First-principles data

Formula	Symmetry	Method	ΔEf [eV per atom]
K3SrP2O8	No. 12	r2SCAN meta-GGA	-2.52